Computed values

Sr2Ca3O5 (P4/nmm) was studied in r2SCAN meta-GGA, where its unit cell volume (80 atoms) equals 1218 Å³ and its volume per atom equals 15.22 Å³. Within r2SCAN meta-GGA, Hf2RhAu3 (P4mm) is found to have a cell volume V of 106.6 Å³ and a number of formula units Z of 1. Within PBE+D3(BJ), AlSb (F-43m) is found to have a unit cell volume of 232.2 Å³ and a number of formula units Z of 4. rutile niobium dioxide was studied in TPSS, where its unit cell volume (Z = 2) equals 73.55 Å³ and its volume per atom equals 12.26 Å³. Within HSE06 hybrid DFT, SrPtSn2Si (I4mm) is found to have a unit cell volume (Z = 2) of 232.5 Å³ and a volume per atom of 23.25 Å³. Heusler FeCo2Ge was studied in MACE-MPA-0 (machine-learned potential), where its conventional cell volume equals 188.5 Å³ and its number of formula units Z equals 4. MnInF3 (Ama2) was studied in r²SCAN+U, where its unit cell volume (Z = 4) equals 371.2 Å³. In4GaSb5 (Cm) was studied in PET-OMat-S (machine-learned potential), where its cell volume (20 atoms) equals 703.6 Å³. W(AsO3)(AsO4) (P3) was studied in r²SCAN+U, where its volume of the conventional unit cell (10 atoms) equals 148.0 Å³. Within r²SCAN+rVV10, Na2HfGeO5 (Cmc21) is found to have a volume of the unit cell of 466.2 Å³ and a number of atoms in the cell of 36. Within DFT (PBEsol), Au2Cu3 (Immm) is found to have a cell volume (Z = 2) of 137.4 Å³ and a volume per atom of 13.74 Å³. Within r2SCAN meta-GGA, Y2P (Pnma) is found to have a unit cell volume (Z = 4) of 295.8 Å³ and a volume per atom of 24.65 Å³. NaSr11B4N12 (P4/mmm) was studied in r2SCAN meta-GGA, where its unit cell volume (28 atoms) equals 486.4 Å³ and its volume per atom equals 17.37 Å³. Within r2SCAN meta-GGA, Ta2Zn (Fmmm) is found to have a cell volume (12 atoms) of 202.1 Å³. Within DFT (PBE), potassium aluminum molybdate (KAlMo2O8) (P-3m1) is found to have a unit-cell volume of 199.2 Å³ and a number of atoms in the cell of 12. Within DFT (PBE), CsBaSb4 (Pm) is found to have a conventional cell volume of 246.8 Å³ and a number of formula units Z of 1. Within DFT (PBEsol), Li2ThGeSe2S2 (P2/m) is found to have a cell volume V of 172.2 Å³ and a number of formula units Z of 1. Within DFT (PBEsol), MnPt3O6 (Cmmm) is found to have a volume of the conventional unit cell (20 atoms) of 225.0 Å³. Within DFT (PBE), Y2SSe2 (P-6m2) is found to have a volume of the unit cell of 150.3 Å³, a number of atoms in the cell of 5 and a volume per atom of 30.06 Å³. arsenic(III) iodide (AsI3) (P-31m) was studied in PET-OMat-S+D3(BJ) (machine-learned potential), where its cell volume (Z = 2) equals 295.7 Å³ and its volume per atom equals 36.97 Å³. Pb2CaCl6 (I4/mmm) was studied in PET-OMAD-S (machine-learned potential), where its cell volume equals 506.4 Å³, its number of atoms in the cell equals 18 and its volume per atom equals 28.13 Å³. Ba6In4NHOF24 (P1) was studied in r2SCAN meta-GGA, where its unit cell volume (Z = 1) equals 539.1 Å³. RbLi2F3 (I4/mmm) was studied in r2SCAN meta-GGA, where its cell volume (12 atoms) equals 144.6 Å³ and its volume per atom equals 12.05 Å³. Within r2SCAN meta-GGA, Ce2Fe4SiP3 (P4mm) is found to have a unit-cell volume (Z = 1) of 149.3 Å³.